Calculated properties

We ran r²SCAN+rVV10 on the (311) B1 sodium iodide surface and found that its surface energy is 0.32 J m-2.